DFT results

With r²SCAN+U, we obtain for orthorhombic sodium nickel fluoride NaNiF4 (Cmc2_1, orthorhombic) a net magnetization of 0.00 μB/atom.
With r²SCAN+rVV10, we obtain for tetragonal lead beryllium fluoride PbBeF4 (P4/n, tetragonal) a net magnetization of 0.00 μB/atom.
With vdW-DF-cx, we obtain for ZrBrCl (P-6m2) a net magnetization of 0.00 μB/atom.
Calculations on Li2MnOSe (P42/mmc) with DFT-r2SCAN yield a net magnetization of 0.00 μB/atom.
With r²SCAN+rVV10, we obtain for LiYTe2 (I-42d) a net magnetization of 0.00 μB/atom.
With r²SCAN+rVV10, we obtain for orthorhombic NbO4Cl (Ima2, orthorhombic) a net magnetization of 0.00 μB/atom.
Calculations on orthorhombic sodium cadmium selenide Na2CdSe2 (Pbcn, orthorhombic) with r²SCAN+rVV10 yield a net magnetization of 0.00 μB/atom.
Calculations on Sc2Mg4Ga3 (Amm2) with DFT-r2SCAN yield a net magnetization of 0.00 μB/atom.
With r²SCAN+rVV10, we obtain for monoclinic BS (C2/m, monoclinic) a net magnetization of 0.00 μB/atom.
With DFT-r2SCAN, we obtain for orthorhombic Hf-Ni-Pb compound Hf2Ni2Pb (Cmmm, orthorhombic) a net magnetization of 0.00 μB/atom.
With rev-vdW-DF2, we obtain for α-ZrNI (Pmmn, orthorhombic) a net magnetization of 0.00 μB/atom.
Calculations on orthorhombic Zr-Ti-W compound Zr2TiW3 (Cmcm, orthorhombic) with DFT-PBE yield a net magnetization of 0.00 μB/atom.
With DFT-PBEsol, we obtain for ThNi8BeSi4 (I4/mcm) a net magnetization of 0.00 μB/atom.
With DFT-r2SCAN, we obtain for cubic cadmium titanium sulfide CdTi2S4 (Fd-3m, cubic) a net magnetization of 0.29 μB/atom.
With DFT-PBE, we obtain for tetragonal strontium nitride SrN2 (I4/mmm, tetragonal) a net magnetization of 0.00 μB/atom.
Calculations on monoclinic barium silver indium nitride Ba6AgInN2 (Cm, monoclinic) with DFT-r2SCAN yield a net magnetization of 0.07 μB/atom.
Calculations on rhombohedral La2CSe (R-3m, rhombohedral) with DFT-r2SCAN yield a net magnetization of 0.00 μB/atom.
With DFT-r2SCAN, we obtain for hexagonal Ba-Rh-Zn compound Ba2RhZn3 (P6_3/mmc, hexagonal) a net magnetization of 0.00 μB/atom.
Calculations on monoclinic strontium lutetium oxide Sr4Lu6O13 (C2/m, monoclinic) with r²SCANh yield a net magnetization of 0.00 μB/atom.
With DFT-r2SCAN, we obtain for orthorhombic magnesium neptunium oxide MgNpO4 (Cmmm, orthorhombic) a net magnetization of 0.00 μB/atom.
With DFT-r2SCAN, we obtain for tetragonal NbSiSb (P4/nmm, tetragonal) a net magnetization of 0.00 μB/atom.
With HSE06+D3, we obtain for monoclinic Ir3PSe4 (Cc, monoclinic) a net magnetization of 0.00 μB/atom.
With DFT-r2SCAN, we obtain for orthorhombic Li-Mg-Cd compound LiMgCd (Cmcm, orthorhombic) a net magnetization of 0.00 μB/atom.
Calculations on Lu2IrH3I2 (Cm) with r²SCAN+D3 yield a net magnetization of 0.00 μB/atom.
With DFT-PBE, we obtain for rhombohedral magnesium tantalum vanadium oxide Mg2TaVO6 (R3, rhombohedral) a net magnetization of 0.00 μB/atom.
Calculations on cubic silver cadmium arsenide AgCdAs (F-43m, cubic) with DFT-r2SCAN yield a net magnetization of 0.00 μB/atom.
With r²SCAN+rVV10, we obtain for cubic Hg3Se2Cl2 (I2_13, cubic) a net magnetization of 0.00 μB/atom.
With DFT-r2SCAN, we obtain for orthorhombic calcium zirconium nitride CaZr2N3 (Immm, orthorhombic) a net magnetization of 0.00 μB/atom.
With r²SCAN+U, we obtain for rhombohedral magnesium vanadium chloride MgV2Cl6 (R3, rhombohedral) a net magnetization of 0.67 μB/atom.
With DFT-r2SCAN, we obtain for trigonal thallium palladium telluride TlPd2Te3 (P-3m1, trigonal) a net magnetization of 0.00 μB/atom.
With r²SCAN+U, we obtain for orthorhombic perovskite MgTiO3 (Pnma) a net magnetization of 0.00 μB/atom.
Calculations on RaSnS2 (P-1) with r²SCAN+rVV10 yield a net magnetization of 0.00 μB/atom.